First-principles data

Task: estimate the r2SCAN meta-GGA result for TiTa2SnH2 [Pmmm].
Answer: net magnetisation 0.00 μB per formula unit

Q: What does MS0 give for Mn₂Ru₄SiGe [No. 123] (remark: another spin order may be lower)?
A: The magnetic moment per formula unit is 6.02 μB.

Q: What does r2SCAN meta-GGA give for Sc₄Ir₇Ge₆ [No. 229]?
A: The total magnetic moment is 0.00 μB per formula unit.

Q: What does r²SCAN+rVV10 give for H₂₆Si₁₄C₅O₂₅ [No. 1]?
A: The magnetic moment is 0.00 μB per formula unit.

Task: estimate the vdW-DF3-opt2 result for Sillén-type BaBiO₂Br [No. 63].
Answer: net moment per formula unit 0.00 μB

Task: estimate the r2SCAN meta-GGA result for Y2Ru3Ge [R-3m] (remark: the magnetic order is undecided).
Answer: magnetic moment per formula unit 2.03 μB

Task: estimate the r²SCAN+rVV10 result for CaTm₂O₄ [No. 227] (remark: 4f moments left out).
Answer: magnetic moment 0.00 μB per formula unit

Q: What does r2SCAN meta-GGA give for Ti4Mn2O [Fd-3m]?
A: The total magnetic moment is 2.37 μB/formula unit.

Task: estimate the r²SCAN+rVV10 result for Ba₃BiP [No. 14].
Answer: net magnetisation 0.00 μB per formula unit

Task: estimate the vdW-DF3-opt2 result for Rb₂YSbS₄ [No. 166].
Answer: net magnetisation 0.00 μB per formula unit

Q: What does r2SCAN meta-GGA give for ScHf₇Au₈In₈ [No. 216]?
A: The net magnetic moment is 0.00 μB/formula unit.

Task: estimate the HSE06 hybrid DFT result for MnSiO₃ [No. 148].
Answer: magnetic moment 0.00 μB per formula unit

Task: estimate the r2SCAN meta-GGA result for TiAl₂Si [No. 131].
Answer: net magnetic moment 0.00 μB per formula unit

Q: What does DFT (PBE) give for Na₃ICl₂ [No. 15]?
A: The total spin moment is 0.00 μB per formula unit.

Q: What does TASK give for ErPS₄ [No. 141] (remark: another spin order may be lower)?
A: The total magnetic moment per formula unit is 3.00 μB.

Q: What does DFT (PBE) give for TaOsAs [F-43m]?
A: The net magnetic moment is 0.00 μB/formula unit.